Simulation summary

compound & space group & functional & result \\
\hline
Bi₂NaCl₇ & P1̄, #2 & r2SCAN+rVV10 & unit cell volume (20 atoms) 551.4 Å³ \\
Al₈Y₃La & R3m, #160 & r2SCAN & unit cell volume (hexagonal axes) 748.1 Å³; number of atoms in the cell 36 \\
HfNiN₂ & P4/mmm, #123 & r2SCAN & unit-cell volume (Z = 1) 42.08 Å³ \\
Tl₅AsSe & P2₁/m, #11 & r2SCAN+rVV10 & cell volume 426.3 Å³; number of atoms in the cell 14 \\
B3P2N & P3m1 & PBEsol & unit cell volume 115.9 Å³; number of atoms in the cell 12 \\
Si₂GeC & Cm, #8 & PBEsol & unit cell volume (16 atoms) 240.8 Å³; volume per atom 15.05 Å³ \\
Ti₂S₃Se & P3m1, #156 & PBE+D3(BJ) & conventional cell volume (6 atoms) 114.3 Å³ \\
CdHgSeTe & Pmn2₁, #31 & PBEsol & volume of the conventional unit cell 250.6 Å³; number of formula units Z 2 \\
InTe & I4/mcm & PET-MAD-S 1.6 (machine-learned potential) & unit cell volume (Z = 8) 530.6 Å³ \\
TlBiS₂ (thallium bismuth disulfide) & R3̄m, #166 & PBEsol & volume of the conventional unit cell (hexagonal axes, Z = 3) 314.4 Å³; volume per atom 26.20 Å³ \\
Ti4CN3 & Cmmm & CHGNet 0.3.0 (machine-learned potential) & cell volume (Z = 2) 155.5 Å³; volume per atom 9.721 Å³ \\
FeMn₂ZnO₄ & Cmmm, #65 & r2SCAN+U & unit cell volume 168.6 Å³; number of atoms in the cell 16 \\
PuK₂O₄ & I4/mmm, #139 & r2SCAN+U & conventional cell volume 243.5 Å³; number of formula units Z 2 \\
Mg4In4SiTe12 & I-4 & r2SCAN+rVV10 & unit cell volume 1435 Å³; number of atoms in the cell 42 \\
TbTe (terbium monotelluride) & Fm3̄m, #225 & PBEsol & cell volume V (8 atoms) 232.3 Å³; volume per atom 29.04 Å³ \\
Ga₂CuZnSc₄ & P4/mmm, #123 & r2SCAN & volume of the conventional unit cell (Z = 1) 146.2 Å³; volume per atom 18.27 Å³ \\
Mg₅Ca₂P₃N₂ & I4/mmm, #139 & r2SCAN & cell volume V (Z = 2) 401.0 Å³ \\
Bi₄GaIn₃ & R3̄m, #166 & r2SCAN & unit cell volume (hexagonal axes) 708.3 Å³; number of atoms in the cell 24 \\
Mn₅CrTi₆ & Cmmm, #65 & MACE-MPA-0 (machine-learned potential) & cell volume V 319.6 Å³; number of atoms in the cell 24 \\
Ga2SbAs & Pna21 & r2SCAN+rVV10 & cell volume 404.8 Å³; number of formula units Z 4; volume per atom 25.30 Å³ \\
La₄PSe₂S & I4/mmm, #139 & SevenNet-l3i5 (machine-learned potential) & cell volume V 441.0 Å³; number of atoms in the cell 16 \\
C₁₇H₁₉IN₂O & P1̄, #2 & r2SCAN+rVV10 & unit cell volume (80 atoms) 758.4 Å³ \\
OsBaF₆ & R3̄, #148 & HSE06 & unit-cell volume (hexagonal axes) 361.4 Å³; number of formula units Z 3 \\
HfTiNi2Si2 & Cm & HSE06 & unit cell volume (12 atoms) 178.5 Å³ \\
Sc3Mg2Os & P-3m1 & r2SCAN & cell volume V 118.7 Å³; number of formula units Z 1; volume per atom 19.79 Å³ \\
AgGdTe₂ & P4̄2₁m, #113 & PBEsol & conventional cell volume 229.6 Å³; number of formula units Z 2 \\
NbYMg₂O₆ & Cc, #9 & MACE-MPA-0 (machine-learned potential) & conventional cell volume (40 atoms) 542.6 Å³ \\
SnTi₃ & Pm3̄m, #221 & PET-OMat-S (machine-learned potential) & conventional cell volume 71.93 Å³; number of formula units Z 1 \\
ZnTi15N16 & Im-3m & r2SCAN & cell volume V 608.0 Å³; number of atoms in the cell 64 \\
Nb₂TaN₅ & Cmc2₁, #36 & PBE0+SOC & unit cell volume (32 atoms) 405.4 Å³ \\
Gd5N & C2/m & r2SCAN+rVV10 & cell volume V 336.6 Å³; number of formula units Z 2 \\
Co4N & Pm-3m & PBE & cell volume V (5 atoms) 51.54 Å³ \\